Task: estimate the OFR2 result for SrAg2 (Imma).
Answer: net moment 0.00 μB per formula unit

Q: What does r2SCAN+D4 give for perfluoropentacene (C22F14) (P21/c, no. 14)?
A: The magnetic moment per formula unit is 0.00 μB.

Task: estimate the r²SCAN result for NaYSnS4 (P4122).
Answer: net moment 0.00 μB/formula unit

Q: What does PBE+U give for Cs4Rb2V2O7 (P21/c)?
A: The magnetic moment is 0.00 μB per formula unit.

Q: What does r2SCAN+rVV10 give for TiNi4 (R-3m) (remark: another spin order may be lower)?
A: The net moment is 2.12 μB per formula unit.

Q: What does r²SCAN give for strontium nickel vanadium oxide (Sr5Ni2V3O14) (P-3m1, no. 164) (remark: another spin order may be lower)?
A: The magnetic moment per formula unit is 1.01 μB.

Q: What does r2SCAN0 give for CsBF4 (cesium tetrafluoroborate) (I41/amd, no. 141)?
A: The magnetic moment per formula unit is 0.00 μB.

Q: What does r2SCAN+rVV10 give for La4In2N (I4/mmm)?
A: The net magnetic moment per formula unit is 0.00 μB.